Calculated properties

| crystal | symmetry | system | theory | remark | result |
|---|---|---|---|---|---|
| LaCo2B2N | I4/mmm | - | r²SCAN | - | ε2 at 0.5 eV excluding the intraband (Drude) term 17; ε2 at 0.75 eV excluding the intraband (Drude) term 34; ε2 at 1 eV excluding the intraband (Drude) term 28; ε2 at 1.25 eV excluding the intraband (Drude) term 27; ε2 at 1.5 eV excluding the intraband (Drude) term 26; ε2 at 2 eV excluding the intraband (Drude) term 21 |
| AlVO4 | C2/m | - | r²SCAN | - | bulk modulus B0 175 GPa |
| CeMoO4Cl | Pc | - | HSE06 | - | theoretical min. direct gap 2.96 eV |
| Li3PuTi2Se6 | C2/m | - | r²SCAN | - | mean Bader charge on lithium atoms 0.90 e; mean Bader charge on plutonium atoms 1.67 e; mean Bader charge on titanium atoms 1.62 e; mean Bader charge on selenium atoms -1.27 e |
| Sr6InGe2 | Immm | - | r²SCAN | - | Ge 4p orbital occupancy per atom 4.0; barycentre of the filled part of the Ge 4p band referenced to the Fermi energy -1.24 eV |
| CaH2P2O7 | C2/c | self-trapped hole | r²SCAN | - | trapping energy 1.43 eV; Et − Ev 3.19 eV; lattice distortion energy 1.76 eV; activation energy for hopping 0.64 eV |
| Li3La2CeS6 | C2/m | - | r2SCAN shifted to the HSE06 gap | - | theoretical blueshift of the absorption onset from the bandgap 0.22 eV; direct absorption onset at α = 10 μm⁻¹ 5.13 eV; absorption coefficient at 589 nm from direct transitions 0.00 per μm; maximum theoretical PV efficiency for a 0.5-micrometer-thick absorber (direct absorption only) 4.9 % |
| Mg31Zn8RuO40 | P4/mmm | H interstitial | r2SCAN, against HSE06's band edges | - | donor ionization energy ΔED from the conduction band edge 1.04 eV; acceptor transition level relative to the valence band maximum 1.84 eV; deepest defect level measured from the nearest band edge 1.04 eV; H⁺ interstitial formation energy at the valence band edge 1.80 eV |
| Ba4HfO6(01-12) slab | R-3c | terminated by a half layer of Ba over O, from the bulk band edges | r²SCAN | - | surface ionisation energy 2.07 eV |
| Ta6Fe5Ni | Immm | - | r²SCAN | - | (ρλ)_max (worst transport axis) 12.9 ×10⁻¹⁶ Ω m²; spin polarization of the current 61 % |
| Zr2Ti2NbN5 | R3m | neutral Nb-on-Zr antisite (site 2 of 2), 40-atom cell | r²SCAN | doubtful: the cells may differ in a second way, such as a distortion that only some of them made, so their differences needn't come from the stated change | D(E) averaged from about 0.4 eV below to about 0.4 eV above EF 0.377 states/eV per atom |
| Na6LiCd | C2/m | - | r²SCAN | - | cell volume per atom 31.8 Å³ per atom |
| Mg6Au5Zn | Immm | - | r²SCAN | - | ε2 at 3 eV excluding the intraband (Drude) term 2.6; ε2 at 5 eV excluding the intraband (Drude) term 3.0 |
| YZr4Co5 | P4/mmm | - | r²SCAN | - | optical absorption per unit volume of a small spherical particle in water between 400 and 700 nm 11 μm²/μm³; optical absorption per unit volume of a small spherical particle in water between 700 and 1350 nm 7.5 μm²/μm³ |
| W2O2I7Br | P1 | - | HSE06 | - | theoretical bandgap energy 0.29 eV |
| K3GdI6 | C2 | - | HSE06 | - | theoretical bandgap energy 4.25 eV |